Calculated properties

Compound	Space group	System	Functional	Width of the defect's emission band at half its height, at 300 K [eV]	Defect's Huang-Rhys factor
ordered MgSe₀.₇₅S₀.₂₅	R3m	nitrogen-for-selenium substitution	the study of a defect (r2SCAN+rVV10, along one configuration coordinate)	0.45	14.8
Li₅TaO₅	C2/m	tin-for-tantalum substitution	the study of a defect (r2SCAN, along one configuration coordinate)	0.77	21.8